N1 Ru1 Ta1 in P4/nmm by PET-OMat-S (machine-learned potential) -> conventional cell volume (6 atoms) 73.08 Å³, volume per atom 12.18 Å³
Ag1 La2 Si1 in Fm-3m by GGA-PBEsol -> unit cell volume (16 atoms) 406.4 Å³
InGaAl2O6 in R3 by PBE+D3 -> unit cell volume (hexagonal axes) 297.3 Å³, number of formula units Z 3
Ag2 Cu1 Sn1 in Pmm2 by DFT-LDA -> cell volume 131.8 Å³, number of atoms in the cell 8, volume per atom 16.48 Å³
Mn1 S2 Sn1 in Pmmn by r2SCAN meta-GGA -> cell volume (Z = 2) 198.1 Å³
Ni5 Sb5 Ti4 in I-4 by r2SCAN meta-GGA -> unit cell volume 504.0 Å³, number of formula units Z 2
Fe3 Li1 O4 in Pmmn by r2SCAN+U -> unit cell volume 177.4 Å³, number of atoms in the cell 16
C4 Ga4 Si1 in P63mc by GGA-PBEsol -> volume of the unit cell 212.9 Å³, number of atoms in the cell 18
As4 Ca3 Sr1 Zn2 in Amm2 by PET-MAD-S 1.6 (machine-learned potential) -> unit-cell volume 578.6 Å³, number of formula units Z 2
Ga1 Mo1 Nb1 O7 in P3m1 by r2SCAN+rVV10 -> unit-cell volume 146.8 Å³, number of formula units Z 1
Zr6RuRh in I4/mmm by r2SCAN+rVV10 -> conventional cell volume 319.2 Å³, number of formula units Z 2
Ni4 P4 Ti3 in Pm by r2SCAN meta-GGA -> volume of the conventional unit cell (11 atoms) 143.9 Å³, volume per atom 13.08 Å³
Co4 Fe3 V2 in C2/m by r2SCAN meta-GGA -> unit cell volume 211.1 Å³, number of formula units Z 2
Ag1 Hg2 In1 Se4 in Cm by r2SCAN+rVV10 -> unit-cell volume (16 atoms) 451.0 Å³
A15 V3Ir by MS0 -> unit cell volume (8 atoms) 106.4 Å³
SiC in Imm2 by GFN1-xTB (tight binding) -> unit cell volume 138.0 Å³, number of formula units Z 6, volume per atom 11.50 Å³